Simulation summary

Crystal	Symmetry	Case	Method	Remark	Result
cadmium telluride	P6422	-	r²SCAN	-	Frohlich mass (hole) 0.32 m0; Frohlich mass (electron) 0.072 m0
MoTa2Ti	F-43m	-	r²SCAN	-	bulk modulus B0 191 GPa
MgCd3Te4	I-42m	F on Te's site	r²SCAN+rVV10 with HSE06 band edges	-	(−1/+1) level relative to the valence band maximum 1.35 eV; (−1/+1) level's depth below the conduction band minimum 0.66 eV
RbHB2P2O9	P21/c	-	r²SCAN	-	phonon cut-off frequency ν_max 2218 cm-1; frequency of the uppermost LO branch as q → 0 2218 cm-1; average phonon frequency 637 cm-1; θD (from mean phonon frequency) 1223 K; widest gap in the phonon density of states 706 cm-1; zero-point vibrational energy 118.5 meV atom⁻¹
stannite GaZn2CuSe4	I-42m	-	r²SCAN with spin–orbit coupling	The undoped crystal's own electrons and holes change the coefficient by 10 μV/K or more up to 10¹⁸ per cm³ at 900 K, and the second set's often at heavier doping and lower temperature too. Those values hang on the gap, and on giving electrons and holes the same relaxation time. r2SCAN usually makes a gap too narrow. HSE06 gives these bands a gap of 1.73 eV	thermopower S (undoped, T = 600 K) -654 μV/K; thermopower S (undoped, T = 900 K) -432 μV/K
BiPtRb	C2/m	-	r²SCAN+rVV10	-	E_form -0.4 eV/atom
cesium bisulfate	P21/c	n-type carriers	HSE06 with spin–orbit coupling	-	absolute Seebeck coefficient S(T = 300 K) at doping level N = 1e+18 cm⁻³ -401 μV/K; absolute Seebeck coefficient S(T = 300 K) at doping level N = 1e+19 cm⁻³ -211 μV/K; absolute Seebeck coefficient S(T = 300 K) at doping level N = 1e+20 cm⁻³ -67 μV/K
Ti5Se4	I4/m	Ni_Ti defect (12-fold site), substituted fraction x = 1/15	r²SCAN	-	DOS within ~0.4 eV of EF 0.732 states/eV per atom
MnMg3Se2Te2	R3m	-	rSCAN	not the ground state; doubtful	electron effective mass 5.86 m0
rhombohedral Bi2Te2Se (0001)/rhombohedral GST124 (0001)	-	-	r²SCAN+rVV10	-	W_sep 0.321 J m⁻²; shortest nearest-neighbor distance across the interface 3.89 angstrom; interface dipole (ID) 0.0114 eV
AgYMg2 (110) surface	F-43m	9.9 Å thin film	HSE	-	vacuum work function 3.4 eV
CdZnF4	I41/a	-	r²SCAN	-	EFG tensor eigenvalue Vzz for Cd -0.41 ×10²¹ V/m²; η of the EFG at Cd 0.00; EFG tensor eigenvalue Vzz for Zn 2.85 ×10²¹ V/m²; η of the EFG at Zn 0.00; unsigned quadrupole coupling constant (QCC) of Zn 8.41 MHz; frequency of the uppermost Zn NQR line 2.52 MHz
RbAg2IrCl6	R-3	-	r²SCAN+rVV10	-	ab-plane hole mass 2.4 m0; hole effective mass along [001] 29 m0
Ag2Au8VNb	P4/mmm	-	PET-OMat-S (machine-learned potential)	-	C44 36.58 GPa; polycrystalline Poisson's ratio ν (Hill average) 0.397; longitudinal acoustic velocity (polycrystalline average) 3.236 km s⁻¹; isotropic aggregate VS 1.339 km s⁻¹; θD from elastic constants 173.7 K
Sr2H3Br	P-3m1	-	r²SCAN with spin–orbit coupling	-	band gap Eg including spin-orbit coupling (r2SCAN) 2.62 eV
CuCr3P4O16	Pm	calculated at 600 K	r²SCAN+U	-	cutoff frequency for 50% of the phonon heat transport 72 cm-1; cutoff frequency for 90% of the phonon heat transport 155 cm-1